Calculated properties

Hf3C (space group P6_322)
functional: PBEsol
unit cell volume (Z = 2): 141.3 Å³

K5RbAu2Br4 (space group C2)
functional: MACE-MPA-0 (machine-learned potential)
unit cell volume: 925.1 Å³
number of formula units Z: 2

CoAuSn (space group I4/mmm)
functional: MACE-MPA-0 (machine-learned potential)
unit cell volume (12 atoms): 210.8 Å³
volume per atom: 17.57 Å³

Zn2Si2AsP3 (space group C2)
functional: mBEEF
remark: doubtful: the cell isn't fully relaxed
unit cell volume (16 atoms): 312.8 Å³